Simulation summary

| Formula | Space group | Functional | Result |
|---|---|---|---|
| RbZn2(BO3)Br2 | R32 | DFT-r2SCAN | magnitude of e²qQ/h at the Zn site 5.72 MHz; highest ν_NQR(Zn) 1.72 MHz; main component Vzz of the EFG tensor at B 2.54 ×10²¹ V/m²; EFG asymmetry (B) 0.00; magnitude of e²qQ/h at the B site 2.50 MHz; highest ν_NQR(B) 1.25 MHz |
| CsKGeSe2S | C2/m | r2SCAN+rVV10 | magnitude of e²qQ/h at the K site 1.23 MHz; highest ν_NQR(K) 0.650 MHz; main component Vzz of the EFG tensor at Ge -8.92 ×10²¹ V/m²; EFG asymmetry (Ge) 0.79; magnitude of e²qQ/h at the Ge site 42.3 MHz; highest ν_NQR(Ge) 6.68 MHz |
| Sr2Eu2P2O | I4/mmm | r2SCAN+rVV10 | magnitude of e²qQ/h at the O site 2.62 MHz; highest ν_NQR(O) 0.787 MHz |
| ordered Sr0.5Ca0.5RuSi2 | Pm | DFT-r2SCAN | magnitude of e²qQ/h at the Ca site 0.209 MHz; highest ν_NQR(Ca) 0.043 MHz |